Computed values

ZrIr₂B₂ in Fddd, orthorhombic was studied in the learned potential PET-MAD, at its own relaxed structure and not DFT's, where its equilibrium volume predicted by a machine-learned interatomic potential equals 13.82 Å3/atom, its energy of formation from structural optimisation using only a machine-learning force field equals -0.651 eV atom⁻¹ and its energy above the hull after geometry optimization with a machine-learning force field alone equals 141 meV per atom.